Computed values

With r2SCAN+D4, we obtain for YBiO2Cl2 [P21/m] a unit cell volume of 220.6 Å³ and a number of atoms in the cell of 12.

With r2SCAN+SOC, we obtain for Ti4WRu3 [P4/mmm] a unit cell volume (Z = 1) of 118.3 Å³.

Calculations on LiCa6LaTi8O24 [Pm] with PBE0 yield a unit cell volume (Z = 1) of 447.6 Å³ and a volume per atom of 11.19 Å³.

With r2SCAN+U, we obtain for CuCrTeO6 [P312] a cell volume V of 94.23 Å³, a number of formula units Z of 1 and a volume per atom of 10.47 Å³.

Calculations on Cs4Ca4AsPSb2 [Ama2] with DFT-r2SCAN yield a unit-cell volume of 1927 Å³ and a number of formula units Z of 4.

With DFT-PBE, we obtain for GdScO3 [P3m1] a cell volume V (5 atoms) of 64.98 Å³ and a volume per atom of 13.00 Å³.

Calculations on Y6C3SeS2 [C2/m] with SevenNet-l3i5 (machine-learned potential) yield a unit cell volume of 465.5 Å³ and a number of atoms in the cell of 24.

With DFT-r2SCAN, we obtain for Ta4WRe [P4/mmm] a volume of the conventional unit cell of 101.9 Å³ and a number of formula units Z of 1.

Calculations on KCuH3 [P63/mmc] with DFT-PBEsol yield a volume of the unit cell of 125.8 Å³ and a number of formula units Z of 2.

With DFT-r2SCAN, we obtain for VPt8 [I4/mmm] a unit cell volume (Z = 2) of 269.5 Å³.

Calculations on Na2MoSe4 [P-62m] with MACE-MPA-0 (machine-learned potential) (remark: doubtful: it relaxed to a cell whose proportions differ from the given one's by over 8%) yield a unit cell volume (21 atoms) of 480.8 Å³ and a volume per atom of 22.90 Å³.

Calculations on SrTeF6 [P4/nmm] with DFT-r2SCAN yield a cell volume V of 243.0 Å³ and a number of atoms in the cell of 16.

With r2SCAN+D3(BJ), we obtain for 1T-TiTe2 a volume of the conventional unit cell (Z = 1) of 80.94 Å³.

Calculations on Zn4STe3 [P3m1] with optB88-vdW yield a conventional cell volume of 220.3 Å³ and a number of formula units Z of 1.

Calculations on V2MoO8 [Cmm2] with CHGNet 0.3.0 (machine-learned potential) yield a conventional cell volume (22 atoms) of 300.4 Å³ and a volume per atom of 13.65 Å³.

With r2SCAN+rVV10, we obtain for Hg3As4O12Cl2 [R-3] a cell volume V (hexagonal axes, 63 atoms) of 1038 Å³.

Calculations on K [P63/mmc] with DFT-r2SCAN yield a cell volume V (12 atoms) of 952.0 Å³.

With DFT (LDA), we obtain for YScAg2S4 [Cmm2] a unit-cell volume of 306.2 Å³ and a number of atoms in the cell of 16.

With PET-MAD-S 1.6 (machine-learned potential), we obtain for Zn2InGa3Te8 [C2] a unit cell volume (28 atoms) of 880.5 Å³.

With DFT-r2SCAN, we obtain for BaRhF8 [P-1] a volume of the unit cell (Z = 1) of 138.1 Å³.

With DFT-r2SCAN, we obtain for Ca2MgNi2 [P4/mbm] a unit cell volume of 211.9 Å³ and a number of atoms in the cell of 10.

Calculations on Ag2Cu3InSn2 [Pm] with DFT-r2SCAN yield a unit cell volume (Z = 1) of 143.9 Å³ and a volume per atom of 17.99 Å³.

With MACE-MPA-0+D3(BJ) (machine-learned potential), we obtain for KInO2 [Pna21] a unit-cell volume of 286.7 Å³ and a number of formula units Z of 4.

Calculations on LiSn2P2 [R-3m] with rev-vdW-DF2 yield a unit cell volume (hexagonal axes) of 332.6 Å³, a number of formula units Z of 3 and a volume per atom of 22.17 Å³.